DFT results

At the r²SCAN+rVV10 level, C11H7BF9N3 in P21 shows an energy above the convex hull of 293 meV atom⁻¹, an atomization energy per atom of 5.01 eV/atom and a crystal density of 1.90 g/cm³.

At the HSE06 level, CLa3Se2 in Fddd shows a calculated electronic band gap of 0.00 eV.

According to r²SCAN + spin-orbit coupling, hole carriers in N4Ta2Zn in Fd-3m (remark: The undoped crystal's own electrons and holes change the coefficient by 10 μV/K or more up to 10¹⁸ per cm³ at 600 K and up to 10¹⁹ at 900 K, and the second set's often at heavier doping and lower temperature too. Those values, of which some even have their sign reversed, hang on the gap, and on giving electrons and holes the same relaxation time. r2SCAN usually makes a gap too narrow. HSE06 gives these bands a gap of 1.10 eV) has a thermoelectric power at 300 K and a carrier density of 1e+18 cm⁻³ of 464 μV/K, a thermoelectric power at 300 K and a carrier density of 1e+19 cm⁻³ of 274 μV/K, a thermoelectric power at 300 K and a carrier density of 1e+20 cm⁻³ of 132 μV/K and a thermoelectric power at 300 K and a carrier density of 1e+21 cm⁻³ of 74 μV/K.

According to r²SCAN+rVV10, AlGeS in R-3m (at 300 K) has a phonon frequency below which 50% of the heat is carried for a grain size of 100 nm of 108 1/cm and a phonon frequency below which 90% of the heat is carried for a grain size of 100 nm of 202 1/cm.

According to r²SCAN + spin-orbit coupling, hole carriers in Cu2GaInS4 in I-4 (remark: The undoped crystal's own electrons and holes change the coefficient by 10 μV/K or more up to 10¹⁹ per cm³ at 900 K, and the second set's often at heavier doping and lower temperature too. Those values hang on the gap, and on giving electrons and holes the same relaxation time. r2SCAN usually makes a gap too narrow. HSE06 gives these bands a gap of 1.67 eV) has a maximum PF/τ at 300 K of 18 ×10¹⁰ W/(m K² s), a maximum PF/τ at 600 K of 46 ×10¹⁰ W/(m K² s) and a maximum PF/τ at 900 K of 65 ×10¹⁰ W/(m K² s).

According to r²SCAN, CoGeLu in Pnma has a crystal density of 10.18 g/cm³, an energy relative to the most stable decomposition products of -9 meV atom⁻¹, an atomization energy per atom of 4.95 eV/atom and a total density of states (TDOS) at EF of 0.36 per eV per atom.

At the SOGGA level, CoNiZn2 in I4/mmm shows a volume of 11.3 A^3/atom.

At the r²SCAN+rVV10 with HSE06 band edges level, Fm-3m Li3Sb(111) on P63/mmc BN(0001) shows a valence band offset Ev(film) − Ev(substrate) of 4.33 eV and a conduction band offset Ec(film) − Ec(substrate) of -0.16 eV.

At the r²SCAN+U level, CeCoO4Rb in P21/m shows an electron effective mass mn* (density of states) of 28 m_0, a NC (300 K) of 3.8e+21 cm⁻³, a spacing of the two lowest conduction bands in the spin channel of the CBM of 0.02 eV, an effective mass (holes) of 12 m_0, a DOS effective mass m*_DOS (holes) of 12 m_0 and a VB effective density of states at 300 K of 1.1e+21 cm⁻³.

According to r²SCAN, BaZn2Sn2 in I4/mmm has an average interband contribution to Im(ε) in the 800–2500 nm range of 21.

At the r²SCAN level, ilmenite-type manganese(II) titanate shows a largest atomic spin magnetic moment of 4.240 Bohr magnetons. Experimentally, MnTiO3 (R-3) has an ordered moment of 4.55 μB (I, for Mn, neutron diffraction).

According to HSE06, CaB2C6 in Fmm2 has a calculated Eg (direct) of 1.02 eV and a calculated band-gap energy (incl. SOC) of 1.02 eV.

At the LDA level, SnSi3 in P-4m2 (+3% uniaxial strain along [100], other dimensions held) shows an E_strain of 9.128 meV atom⁻¹ and a uniaxial tensile stress (negative in compression) of 4.135 GPa.

According to HSE06, a neutral Sn monovacancy (V(Sn)) (site 1 of 3) in ordered Sn0.1875Si0.8125 in Cm (32-atom cell) has a calculated electronic gap between occupied and empty levels of 0.000 eV.

At the r²SCAN level, HoPtSi in Pnma shows a phonon energy at 50% accumulation of the 77 K electrical resistivity of 11 meV.

At the r²SCAN+U level, Ni2O15P5 in P2/c (at 600 K) (remark: metallic, and in good metals electrons carry most of the heat; the lattice part leaves out scattering by electrons, so may be too high) shows a phononic part of the thermal conductivity of 1.2 W/mK, a κ_lat without phonon-isotope scattering of 1.2 W/mK, a κ_lat (grain size 100 nm) of 1.2 W/mK, a phonon thermal diffusivity of 0.42 mm²/s, an isochoric heat capacity per unit volume of 2.94 MJ/(m³ K) and a heat-capacity-weighted relative anharmonic linewidth (% of phonon frequency) of 6.5.